formula  symmetry  theory  remark  result
yttrium silver selenide (Y₅AgSe₈)  No. 216  r2SCAN and r2SCAN+rVV10  signs depend on the cell's orientation  linear electrooptic coefficient r41 (ionic term) 0.84 pm/V
Tl3TaSe4  I-43m  r2SCAN and r2SCAN+rVV10  signs depend on the cell's orientation  linear electrooptic coefficient r41 (ionic term) 0.66 pm/V
Sr3Sc4O9  R3  r2SCAN  signs depend on the cell's orientation  linear electrooptic coefficient r33 (ionic term) -4.96 pm/V; linear electrooptic coefficient r11 (ionic term) 0.66 pm/V; linear electrooptic coefficient r13 (ionic term) -0.77 pm/V; linear electrooptic coefficient r22 (ionic term) 0.32 pm/V; linear electrooptic coefficient r41 (ionic term) -0.23 pm/V; linear electrooptic coefficient r51 (ionic term) 0.05 pm/V
Na₄Ga₃Ge₃O₁₂Cl  No. 218  r2SCAN  signs depend on the cell's orientation  linear electrooptic coefficient r41 (ionic term) -0.46 pm/V
W2MoSe4S2  P3m1  r2SCAN and r2SCAN+rVV10  signs depend on the cell's orientation  linear electrooptic coefficient r33 (ionic term) 0.00 pm/V; linear electrooptic coefficient r22 (ionic term) 0.03 pm/V; linear electrooptic coefficient r51 (ionic term) -0.03 pm/V; linear electrooptic coefficient r13 (ionic term) 0.00 pm/V
BaBeSiO₄  No. 8  r2SCAN  signs depend on the cell's orientation  linear electrooptic coefficient r33 (ionic term) -1.80 pm/V; linear electrooptic coefficient r11 (ionic term) -1.47 pm/V; linear electrooptic coefficient r31 (ionic term) 1.54 pm/V; linear electrooptic coefficient r42 (ionic term) 1.52 pm/V; linear electrooptic coefficient r62 (ionic term) 1.40 pm/V; linear electrooptic coefficient r51 (ionic term) 1.24 pm/V
Pb₂B₂O₅  No. 1  r2SCAN  signs depend on the cell's orientation  linear electrooptic coefficient r51 (ionic term) -1.06 pm/V; linear electrooptic coefficient r23 (ionic term) -1.41 pm/V; linear electrooptic coefficient r63 (ionic term) -0.36 pm/V; linear electrooptic coefficient r11 (ionic term) -0.90 pm/V; linear electrooptic coefficient r21 (ionic term) 0.39 pm/V; linear electrooptic coefficient r52 (ionic term) -0.15 pm/V
barium calcium indium oxide (BaCa₂In₆O₁₂)  No. 174  r2SCAN  signs depend on the cell's orientation  linear electrooptic coefficient r22 (ionic term) 0.10 pm/V; linear electrooptic coefficient r11 (ionic term) -0.04 pm/V
strontium magnesium aluminum nitride (SrMg₂Al₂N₄)  No. 8  r2SCAN  signs depend on the cell's orientation  linear electrooptic coefficient r62 (ionic term) 1.07 pm/V; linear electrooptic coefficient r21 (ionic term) 0.29 pm/V; linear electrooptic coefficient r11 (ionic term) -0.61 pm/V; linear electrooptic coefficient r31 (ionic term) -0.44 pm/V; linear electrooptic coefficient r53 (ionic term) -0.21 pm/V; linear electrooptic coefficient r51 (ionic term) 0.36 pm/V
ZnGaAlTe₂Se₂  No. 1  r2SCAN and r2SCAN+rVV10  signs depend on the cell's orientation  linear electrooptic coefficient r63 (ionic term) 0.18 pm/V; linear electrooptic coefficient r52 (ionic term) 0.18 pm/V; linear electrooptic coefficient r41 (ionic term) 0.22 pm/V; linear electrooptic coefficient r11 (ionic term) 0.26 pm/V; linear electrooptic coefficient r43 (ionic term) 0.09 pm/V; linear electrooptic coefficient r22 (ionic term) 0.10 pm/V
Li3AlF6  Pna21  r2SCAN  signs depend on the cell's orientation  linear electrooptic coefficient r23 (ionic term) -0.21 pm/V; linear electrooptic coefficient r42 (ionic term) -0.16 pm/V; linear electrooptic coefficient r33 (ionic term) -0.06 pm/V; linear electrooptic coefficient r13 (ionic term) -0.05 pm/V; linear electrooptic coefficient r51 (ionic term) 0.03 pm/V
CuBO₂  No. 122  r2SCAN  signs depend on the cell's orientation  linear electrooptic coefficient r63 (ionic term) 3.93 pm/V; linear electrooptic coefficient r41 (ionic term) 0.77 pm/V
SrTeSe₂  No. 31  r2SCAN and r2SCAN+rVV10  signs depend on the cell's orientation  linear electrooptic coefficient r33 (ionic term) -28.7 pm/V; linear electrooptic coefficient r13 (ionic term) -26.5 pm/V; linear electrooptic coefficient r51 (ionic term) -17.3 pm/V; linear electrooptic coefficient r23 (ionic term) 9.01 pm/V; linear electrooptic coefficient r42 (ionic term) -1.65 pm/V
barium gold tin sulfide (BaAu₂SnS₄)  No. 20  r2SCAN and r2SCAN+rVV10  signs depend on the cell's orientation  linear electrooptic coefficient r63 (ionic term) -1.15 pm/V; linear electrooptic coefficient r41 (ionic term) -0.94 pm/V; linear electrooptic coefficient r52 (ionic term) 0.74 pm/V
Y2P4O13  C2221  r2SCAN  signs depend on the cell's orientation  linear electrooptic coefficient r63 (ionic term) 0.03 pm/V; linear electrooptic coefficient r41 (ionic term) -0.03 pm/V; linear electrooptic coefficient r52 (ionic term) -0.02 pm/V
cristobalite-type BAsO₄  -  r2SCAN  signs depend on the cell's orientation  linear electrooptic coefficient r13 (ionic term) -0.78 pm/V; linear electrooptic coefficient r63 (ionic term) -0.27 pm/V; linear electrooptic coefficient r51 (ionic term) -0.52 pm/V; linear electrooptic coefficient r41 (ionic term) -0.12 pm/V
CdZnSeS  No. 156  r2SCAN  signs depend on the cell's orientation  linear electrooptic coefficient r33 (ionic term) -0.36 pm/V; linear electrooptic coefficient r51 (ionic term) 0.54 pm/V; linear electrooptic coefficient r22 (ionic term) 0.01 pm/V; linear electrooptic coefficient r13 (ionic term) 0.29 pm/V
SnGeSi₂  No. 122  r2SCAN  signs depend on the cell's orientation  linear electrooptic coefficient r63 (ionic term) 0.13 pm/V; linear electrooptic coefficient r41 (ionic term) 0.20 pm/V
CdC₂H₃PO₃·H₂O  No. 31  r2SCAN and r2SCAN+rVV10  signs depend on the cell's orientation  linear electrooptic coefficient r33 (ionic term) 1.32 pm/V; linear electrooptic coefficient r23 (ionic term) -0.67 pm/V; linear electrooptic coefficient r13 (ionic term) 0.93 pm/V; linear electrooptic coefficient r51 (ionic term) 0.24 pm/V; linear electrooptic coefficient r42 (ionic term) 0.20 pm/V
sodium magnesium vanadium oxide (NaMg₄V₃O₁₂)  No. 122  r2SCAN  signs depend on the cell's orientation  linear electrooptic coefficient r41 (ionic term) 0.02 pm/V; linear electrooptic coefficient r63 (ionic term) 0.05 pm/V
AlPSe₄  No. 112  r2SCAN and r2SCAN+rVV10  signs depend on the cell's orientation  linear electrooptic coefficient r41 (ionic term) -1.33 pm/V; linear electrooptic coefficient r63 (ionic term) -0.44 pm/V
magnesium bismuth antimonide (Mg₃BiSb)  No. 156  r2SCAN and r2SCAN+rVV10  signs depend on the cell's orientation  linear electrooptic coefficient r33 (ionic term) -0.12 pm/V; linear electrooptic coefficient r51 (ionic term) -0.34 pm/V; linear electrooptic coefficient r13 (ionic term) -0.06 pm/V; linear electrooptic coefficient r22 (ionic term) -0.03 pm/V
metanatrolite (Na₂Al₂Si₃O₁₀)  No. 5  r2SCAN  signs depend on the cell's orientation  linear electrooptic coefficient r12 (ionic term) -0.42 pm/V; linear electrooptic coefficient r52 (ionic term) 0.20 pm/V; linear electrooptic coefficient r61 (ionic term) -0.14 pm/V; linear electrooptic coefficient r41 (ionic term) 0.06 pm/V; linear electrooptic coefficient r43 (ionic term) 0.05 pm/V; linear electrooptic coefficient r63 (ionic term) 0.01 pm/V
InPS₄  No. 82  r2SCAN  signs depend on the cell's orientation  linear electrooptic coefficient r41 (ionic term) 1.26 pm/V; linear electrooptic coefficient r13 (ionic term) 1.02 pm/V; linear electrooptic coefficient r63 (ionic term) 1.03 pm/V; linear electrooptic coefficient r51 (ionic term) 0.53 pm/V